{"formula": "cubic thorium monoselenide", "sg": "#225", "xc": "r2SCAN", "total magnetic moment per atom [μB per atom]": 0.00}
{"formula": "monoclinic CoMo2W2", "sg": "#8", "xc": "PET-OMat-S (machine-learned potential)", "ΔEf [eV/atom]": 0.17}
{"formula": "orthorhombic Ba3Nb16O23", "sg": "#65", "xc": "r2SCAN, quasi-harmonic to first order", "mean linear thermal expansion coefficient at room temperature from r2SCAN [10⁻⁶/K]": 6.8, "r2SCAN average linear TEC in the range 300–1000 K [10⁻⁶/K]": 7.8, "thermodynamic Gruneisen parameter γth at room temperature from the r2SCAN meta-GGA": 1.46, "constant-volume thermal pressure coefficient at room temperature from the r2SCAN functional [MPa/K]": 3.79}
{"formula": "orthorhombic CoCu2O6Te", "sg": "#24", "xc": "r2SCAN+U", "V/N [Å3/atom]": 11.0}
{"formula": "MnSnF4", "sg": "P-1", "xc": "r2SCAN+U", "mean Bader atomic volume of manganese [Å^3]": 10.1, "mean Bader atomic volume of tin [Å^3]": 21.0, "mean Bader atomic volume of fluorine [Å^3]": 14.1}
{"formula": "rhombohedral AuBi6Pd", "sg": "#148", "xc": "r2SCAN+rVV10", "plasma frequency [eV]": 5.32, "rms electron group velocity at EF [×10⁵ m/s]": 8.11, "ρ·λ [×10⁻¹⁶ Ω m²]": 15.1, "ħω_p,min [eV]": 5.21, "maximum plasma frequency [eV]": 5.53, "product of resistivity and electron mean free path along the most favourable axis [×10⁻¹⁶ Ω m²]": 14.6}
{"formula": "orthorhombic GeK4SnZn2", "sg": "#38", "xc": "r2SCAN", "splitting of the top two valence bands [eV]": 0.65}
{"formula": "monoclinic La2O8ScY", "sg": "#8", "xc": "r2SCAN", "V/N [Å3/atom]": 13.6}
{"formula": "orthorhombic FrKTe", "sg": "#62", "xc": "r2SCAN+rVV10", "energy above the convex hull [meV/atom]": 0.0, "calculated density [g/cm³]": 4.70, "ΔHf (incl. SOC) [eV/atom]": -1.231}
{"formula": "rhombohedral AlFe4Si2V", "sg": "#166", "xc": "HSE06", "calculated direct band gap [eV]": 1.71, "calculated E_gap with SO coupling [eV]": 1.41}
{"formula": "FeSi2", "sg": "P4/mmm", "xc": "r2SCAN", "calculated E_gap [eV]": 0.00, "experiment": "FeSi2 (β, Cmce): band gap = 0.83 eV (single crystal, indirect, p-type, extrapolated to 0 K, exciton binding energy of 12.6 meV assumed, optical absorption)"}
{"formula": "tetragonal HfN2Ra", "sg": "#129", "xc": "HSE06", "calculated direct band gap [eV]": 2.26, "calculated E_gap with SO coupling [eV]": 1.91}
{"formula": "trigonal Br6CaRbSb", "sg": "#163", "xc": "r2SCAN", "harmonic mean of the directional hole effective masses [mₑ]": 8.278, "configurational energy (P312 ordering taken as zero) [meV/atom]": -0.256}
{"formula": "monoclinic Co2Ni6Pd", "sg": "#12", "case": "(001) facet, 14.2 Å thin film", "xc": "PBEsol", "specific surface energy [J/m^2]": 2.92}
{"formula": "hexagonal AsBeK", "sg": "#187", "xc": "PBEsol", "minimum optical phonon frequency ω_min at the Γ point (imaginary modes negative) [1/cm]": 107.1}
{"formula": "tetragonal CoNiPtRh", "sg": "#119", "xc": "r2SCAN", "Pt 5d PDOS per atom integrated over occupied states": 9.0, "DOS-weighted average of E − EF over occupied Pt 5d states [eV]": -3.87}